Ba2La2O2SeS2 [C2/m, monoclinic]
functional: DFT (PBEsol)
remark: doubtful: two programs disagree under PBEsol
hole mass (harmonic mean over directions): 1.825 m_e

TlScSnCl6 [P312, trigonal]
functional: r2SCAN + SOC
valence spin splitting: 0.00 meV
valence spin splitting coefficient α: 0.05 eV Å
conduction spin splitting: 61 meV

SrxBa1−xBi2Ta2O9 (x = 0.25) [I4/mmm, tetragonal], random-alloy phase
functional: DFT (r2SCAN)
remark: The cell didn't keep the structure that is given, since the atoms of one kind of site moved 0.51 Å together, so its values are those of a distorted form
mixing energy: -16.7 meV/atom
interaction parameter: -1.245 eV per shared site
density: 8.79 g/cm³
volume above Vegard's law: 3.8 %

ZnGa2S4 [P-3m1, trigonal]
functional: HSE06+D3
mean electron effective mass: 0.26 electron masses

RuBiO4 [Cmcm, orthorhombic]
functional: DFT (PBEsol)
remark: doubtful
formation energy: -1.16 eV per atom

AmSI [R-3m]
functional: hybrid DFT (HSE06)
calculated least direct gap: 1.65 eV

amorphous Ta0.9Si0.1O1.78N0.45/GaN
functional: r2SCAN with hybrid band edges
remark: a learned potential made the glass; this method failed a lab check: barrier for electrons
electron barrier: 0.983 eV

Ca4Ag3Au [Pmm2, orthorhombic]
functional: DFT (r2SCAN)
colour CIELAB (L*): 84
colour CIELAB (a*): 0.00
colour CIELAB (b*): 1
colour CIELAB (C*): 1

MgMnB4 [P6/mmm, hexagonal]
functional: DFT (r2SCAN)
interband ε2 (0.5 eV): 30
interband ε2 (0.75 eV): 21
interband ε2 (1 eV): 13
interband ε2 (1.25 eV): 15
interband ε2 (1.5 eV): 14
interband ε2 (2 eV): 9.0

MgHgZn2Se4 [I-42m, tetragonal]
functional: r2SCAN+rVV10
vibrational free energy (50 K): 27 meV/atom
vibrational free energy (100 K): 21 meV/atom
vibrational free energy (200 K): -3 meV/atom
vibrational free energy (298 K): -38 meV/atom
vibrational free energy (600 K): -188 meV/atom
vibrational free energy (1000 K): -446 meV/atom

Na3TbHo2S6 [C2/m, monoclinic]
functional: DFT (r2SCAN)
electron mass (along b): 0.48 m_e
electron mass (along a): 0.48 m_e
electron mass (normal to the ab plane): 0.72 m_e

Y6Cu5Ga [Cmmm, orthorhombic]
functional: DFT (r2SCAN)
nearest neighbours (Y–Cu): 2.99 Å
nearest neighbours (Y–Ga): 3.04 Å